DFT results

| Compound | Symmetry | Case | Theory | Remark | Result |
|---|---|---|---|---|---|
| Te3SeO8 | P-1 | electrons | r²SCAN+SOC | - | thermoelectric power at 600 K and a carrier density of 1e+18 cm⁻³ -685 μV/K; thermoelectric power at 600 K and a carrier density of 1e+19 cm⁻³ -487 μV/K; thermoelectric power at 600 K and a carrier density of 1e+20 cm⁻³ -292 μV/K; thermoelectric power at 600 K and a carrier density of 1e+21 cm⁻³ -119 μV/K |
| Ba2Mg2Sb3 | C2/m | holes | HSE06+SOC | - | thermoelectric power at 600 K and a carrier density of 1e+18 cm⁻³ 537 μV/K; thermoelectric power at 600 K and a carrier density of 1e+19 cm⁻³ 359 μV/K; thermoelectric power at 600 K and a carrier density of 1e+20 cm⁻³ 163 μV/K |
| barium indate (Ba2In2O5) | P4/mmm, no. 123 | valence-band holes | HSE06+SOC | - | thermoelectric power at 600 K and a carrier density of 1e+18 cm⁻³ 654 μV/K; thermoelectric power at 600 K and a carrier density of 1e+19 cm⁻³ 456 μV/K; thermoelectric power at 600 K and a carrier density of 1e+20 cm⁻³ 259 μV/K; thermoelectric power at 600 K and a carrier density of 1e+21 cm⁻³ 84 μV/K |
| tin disulfide (SnS2) | R-3m, no. 166 | conduction electrons | r²SCAN+SOC | - | thermoelectric power at 600 K and a carrier density of 1e+18 cm⁻³ -652 μV/K; thermoelectric power at 600 K and a carrier density of 1e+19 cm⁻³ -454 μV/K; thermoelectric power at 600 K and a carrier density of 1e+20 cm⁻³ -258 μV/K; thermoelectric power at 600 K and a carrier density of 1e+21 cm⁻³ -88 μV/K |
| LAMOX (La2Mo2O9) | P1, no. 1 | conduction electrons | HSE06+SOC | The electrons are so heavy that they may hop rather than move in bands, which the calculation assumes | thermoelectric power at 600 K and a carrier density of 1e+18 cm⁻³ -748 μV/K; thermoelectric power at 600 K and a carrier density of 1e+19 cm⁻³ -550 μV/K; thermoelectric power at 600 K and a carrier density of 1e+20 cm⁻³ -351 μV/K; thermoelectric power at 600 K and a carrier density of 1e+21 cm⁻³ -150 μV/K |
| Cu2GaAlTe4 | I-42m | electrons | HSE06+SOC | - | thermoelectric power at 600 K and a carrier density of 1e+18 cm⁻³ -463 μV/K; thermoelectric power at 600 K and a carrier density of 1e+19 cm⁻³ -270 μV/K; thermoelectric power at 600 K and a carrier density of 1e+20 cm⁻³ -112 μV/K |
| In2Te2Se | I4_1md, no. 109 | valence-band holes | HSE06+SOC | - | thermoelectric power at 600 K and a carrier density of 1e+18 cm⁻³ 564 μV/K; thermoelectric power at 600 K and a carrier density of 1e+19 cm⁻³ 370 μV/K; thermoelectric power at 600 K and a carrier density of 1e+20 cm⁻³ 207 μV/K; thermoelectric power at 600 K and a carrier density of 1e+21 cm⁻³ 93 μV/K |
| Sr6TeSe2S3 | C2/m, no. 12 | conduction electrons | HSE06+SOC | - | thermoelectric power at 600 K and a carrier density of 1e+18 cm⁻³ -579 μV/K; thermoelectric power at 600 K and a carrier density of 1e+19 cm⁻³ -381 μV/K; thermoelectric power at 600 K and a carrier density of 1e+20 cm⁻³ -193 μV/K; thermoelectric power at 600 K and a carrier density of 1e+21 cm⁻³ -53 μV/K |
| tetraarsenic triselenide (As4Se3) | R-3m, no. 166 | conduction electrons | r²SCAN+SOC | The undoped crystal's own electrons and holes change the coefficient by 10 μV/K or more up to 10¹⁹ per cm³ at 300 K, up to 10²⁰ at 600 K and up to 10²⁰ at 900 K, and the second set's often at heavier doping and lower temperature too. Those values hang on the gap, and on giving electrons and holes the same relaxation time. r2SCAN usually makes a gap too narrow. HSE06 gives these bands a gap of 0.14 eV | thermoelectric power at 600 K and a carrier density of 1e+18 cm⁻³ -28 μV/K; thermoelectric power at 600 K and a carrier density of 1e+19 cm⁻³ -62 μV/K; thermoelectric power at 600 K and a carrier density of 1e+20 cm⁻³ -186 μV/K; thermoelectric power at 600 K and a carrier density of 1e+21 cm⁻³ -76 μV/K |
| Ag2SnSe2S | Cmc2_1, no. 36 | conduction electrons | r²SCAN+SOC | The undoped crystal's own electrons and holes change the coefficient by 10 μV/K or more up to 10¹⁸ per cm³ at 600 K and up to 10¹⁹ at 900 K, and the second set's often at heavier doping and lower temperature too. Those values hang on the gap, and on giving electrons and holes the same relaxation time. r2SCAN usually makes a gap too narrow. HSE06 gives these bands a gap of 0.80 eV | thermoelectric power at 600 K and a carrier density of 1e+18 cm⁻³ -183 μV/K; thermoelectric power at 600 K and a carrier density of 1e+19 cm⁻³ -119 μV/K; thermoelectric power at 600 K and a carrier density of 1e+20 cm⁻³ -45 μV/K |
| cobalt triantimonide skutterudite | - | conduction electrons | r²SCAN+SOC | The undoped crystal's own electrons and holes change the coefficient by 10 μV/K or more up to 10¹⁹ per cm³ at 600 K and up to 10²⁰ at 900 K, and the second set's often at heavier doping and lower temperature too. Those values, of which some even have their sign reversed, hang on the gap, and on giving electrons and holes the same relaxation time. HSE06 gives these bands a gap of 0.65 eV | thermoelectric power at 600 K and a carrier density of 1e+18 cm⁻³ -40 μV/K; thermoelectric power at 600 K and a carrier density of 1e+19 cm⁻³ -521 μV/K; thermoelectric power at 600 K and a carrier density of 1e+20 cm⁻³ -354 μV/K; thermoelectric power at 600 K and a carrier density of 1e+21 cm⁻³ -168 μV/K |
| lead sesquioxide (Pb2O3) | Cmcm, no. 63 | conduction electrons | r²SCAN+SOC | - | thermoelectric power at 600 K and a carrier density of 1e+18 cm⁻³ -501 μV/K; thermoelectric power at 600 K and a carrier density of 1e+19 cm⁻³ -305 μV/K; thermoelectric power at 600 K and a carrier density of 1e+20 cm⁻³ -131 μV/K; thermoelectric power at 600 K and a carrier density of 1e+21 cm⁻³ -50 μV/K |